{"compound": "Y2SnSe4", "space_group": "Cmcm", "method": "r²SCAN+rVV10", "energy above hull [meV/atom]": 38, "cohesive energy [eV/atom]": 4.94, "density [g/cm³]": 5.33, "formation energy with spin-orbit coupling [eV/atom]": -1.660}
{"compound": "Mg2SbO2(AsO4)", "space_group": "Cmcm", "method": "DFT (r2SCAN)", "energy above hull [meV/atom]": 36, "cohesive energy [eV/atom]": 4.67, "density [g/cm³]": 4.37, "formation energy with spin-orbit coupling [eV/atom]": -2.082}
{"compound": "RbGdF4", "space_group": "P4/mmm", "method": "DFT (r2SCAN)", "energy above hull [meV/atom]": 28, "cohesive energy [eV/atom]": 5.30, "density [g/cm³]": 5.27}
{"compound": "Fr2MgH4", "space_group": "I4/mmm", "method": "DFT (r2SCAN)", "energy above hull [meV/atom]": 15, "density [g/cm³]": 5.46, "formation energy with spin-orbit coupling [eV/atom]": -0.276}
{"compound": "BaRhF6", "space_group": "R-3m", "method": "DFT (r2SCAN)", "energy above hull [meV/atom]": 0.0, "cohesive energy [eV/atom]": 4.35, "density [g/cm³]": 5.06}
{"compound": "GdYCu2O2Se2", "space_group": "P4mm", "method": "DFT (r2SCAN)", "energy above hull [meV/atom]": 7, "cohesive energy [eV/atom]": 5.50, "density [g/cm³]": 7.07}
{"compound": "Rb4PrAc3O8", "space_group": "R-3m", "method": "DFT (r2SCAN)", "remark": "4f levels left out", "energy above hull [meV/atom]": 5, "density [g/cm³]": 6.42, "formation energy with spin-orbit coupling [eV/atom]": -2.728}
{"compound": "Cs3TaTe4", "space_group": "I-43m", "method": "r²SCAN+rVV10", "energy above hull [meV/atom]": 62, "cohesive energy [eV/atom]": 3.57, "density [g/cm³]": 4.84, "formation energy with spin-orbit coupling [eV/atom]": -0.979}